Calculated properties

tetragonal CuPdOSe (space group #129)
functional: r2SCAN
reflectance at a wavelength of 450 nm: 53 %
reflectance at a wavelength of 550 nm: 44 %
reflectance at a wavelength of 633 nm: 48 %
reflectance at a wavelength of 650 nm: 49 %

cubic YMgPdCu (space group #216)
functional: r2SCAN
reflectance at a wavelength of 450 nm: 26 %
reflectance at a wavelength of 550 nm: 56 %
reflectance at a wavelength of 633 nm: 78 %
reflectance at a wavelength of 650 nm: 80 %

tetragonal Hf₄MnIr₃ (space group #139)
functional: r2SCAN
reflectance at a wavelength of 450 nm: 50 %
reflectance at a wavelength of 550 nm: 51 %
reflectance at a wavelength of 633 nm: 51 %
reflectance at a wavelength of 650 nm: 50 %

monoclinic Sr₂InPbP (space group #11)
functional: r²SCAN+rVV10
reflectance at a wavelength of 450 nm: 41 %
reflectance at a wavelength of 550 nm: 46 %
reflectance at a wavelength of 633 nm: 47 %
reflectance at a wavelength of 650 nm: 47 %

orthorhombic BiRh₂O₅ (space group #62)
functional: r2SCAN
reflectance at a wavelength of 450 nm: 29 %
reflectance at a wavelength of 550 nm: 29 %
reflectance at a wavelength of 633 nm: 24 %
reflectance at a wavelength of 650 nm: 23 %

monoclinic Ba₆Pt₂P (space group #12)
functional: r²SCAN+rVV10
reflectance at a wavelength of 450 nm: 19 %
reflectance at a wavelength of 550 nm: 26 %
reflectance at a wavelength of 633 nm: 32 %
reflectance at a wavelength of 650 nm: 33 %

orthorhombic Mg₆Zn₅Ga (space group #65)
functional: r2SCAN
reflectance at a wavelength of 450 nm: 76 %
reflectance at a wavelength of 550 nm: 76 %
reflectance at a wavelength of 633 nm: 90 %
reflectance at a wavelength of 650 nm: 91 %

NaLi3Ge2 (space group Pnma)
functional: r2SCAN
reflectance at a wavelength of 450 nm: 22 %
reflectance at a wavelength of 550 nm: 39 %
reflectance at a wavelength of 633 nm: 52 %
reflectance at a wavelength of 650 nm: 54 %

monoclinic ZnGa₆Al (space group #12)
functional: r2SCAN
reflectance at a wavelength of 450 nm: 87 %
reflectance at a wavelength of 550 nm: 86 %
reflectance at a wavelength of 633 nm: 87 %
reflectance at a wavelength of 650 nm: 87 %

HfNi7As2 (space group I4/mmm)
functional: r2SCAN
reflectance at a wavelength of 450 nm: 54 %
reflectance at a wavelength of 550 nm: 58 %
reflectance at a wavelength of 633 nm: 61 %
reflectance at a wavelength of 650 nm: 62 %

monoclinic La₂Pd₃Zn₂ (space group #12)
functional: r2SCAN
reflectance at a wavelength of 450 nm: 44 %
reflectance at a wavelength of 550 nm: 48 %
reflectance at a wavelength of 633 nm: 50 %
reflectance at a wavelength of 650 nm: 51 %

LaRh (space group P63/mmc)
functional: r2SCAN
reflectance at a wavelength of 450 nm: 50 %
reflectance at a wavelength of 550 nm: 47 %
reflectance at a wavelength of 633 nm: 45 %
reflectance at a wavelength of 650 nm: 46 %

orthorhombic Y₂CoPtSi₄ (space group #38)
functional: r2SCAN
reflectance at a wavelength of 450 nm: 44 %
reflectance at a wavelength of 550 nm: 46 %
reflectance at a wavelength of 633 nm: 44 %
reflectance at a wavelength of 650 nm: 45 %

Cu3NiS4 (space group I-42m)
functional: r2SCAN
reflectance at a wavelength of 450 nm: 23 %
reflectance at a wavelength of 550 nm: 66 %
reflectance at a wavelength of 633 nm: 78 %
reflectance at a wavelength of 650 nm: 79 %

rhombohedral BaSr₂In₉ (space group #166)
functional: r2SCAN
reflectance at a wavelength of 450 nm: 67 %
reflectance at a wavelength of 550 nm: 71 %
reflectance at a wavelength of 633 nm: 72 %
reflectance at a wavelength of 650 nm: 72 %

tetragonal LaPt₂CuAl (space group #119)
functional: r2SCAN
reflectance at a wavelength of 450 nm: 50 %
reflectance at a wavelength of 550 nm: 50 %
reflectance at a wavelength of 633 nm: 54 %
reflectance at a wavelength of 650 nm: 55 %

AgCu3V4O12 (space group Im-3)
functional: r2SCAN
reflectance at a wavelength of 450 nm: 28 %
reflectance at a wavelength of 550 nm: 30 %
reflectance at a wavelength of 633 nm: 34 %
reflectance at a wavelength of 650 nm: 34 %

Ir6Ga5Al (space group Immm)
functional: r2SCAN
reflectance at a wavelength of 450 nm: 44 %
reflectance at a wavelength of 550 nm: 45 %
reflectance at a wavelength of 633 nm: 48 %
reflectance at a wavelength of 650 nm: 48 %

EuZrAs2 (space group R-3m)
functional: r2SCAN
reflectance at a wavelength of 450 nm: 34 %
reflectance at a wavelength of 550 nm: 41 %
reflectance at a wavelength of 633 nm: 40 %
reflectance at a wavelength of 650 nm: 40 %

cubic TaNbMo₂ (space group #216)
functional: r2SCAN
reflectance at a wavelength of 450 nm: 59 %
reflectance at a wavelength of 550 nm: 60 %
reflectance at a wavelength of 633 nm: 60 %
reflectance at a wavelength of 650 nm: 61 %

tetragonal ZrTiV₄ (space group #119)
functional: r2SCAN
reflectance at a wavelength of 450 nm: 62 %
reflectance at a wavelength of 550 nm: 62 %
reflectance at a wavelength of 633 nm: 61 %
reflectance at a wavelength of 650 nm: 61 %

WFe4Ru (space group F-43m)
functional: r2SCAN
reflectance at a wavelength of 450 nm: 57 %
reflectance at a wavelength of 550 nm: 62 %
reflectance at a wavelength of 633 nm: 66 %
reflectance at a wavelength of 650 nm: 65 %

Heusler Rh₂MnAl
functional: r2SCAN
reflectance at a wavelength of 450 nm: 50 %
reflectance at a wavelength of 550 nm: 51 %
reflectance at a wavelength of 633 nm: 51 %
reflectance at a wavelength of 650 nm: 52 %

tetragonal LaAu₂Al₂ (space group #129)
functional: r2SCAN
reflectance at a wavelength of 450 nm: 51 %
reflectance at a wavelength of 550 nm: 52 %
reflectance at a wavelength of 633 nm: 52 %
reflectance at a wavelength of 650 nm: 55 %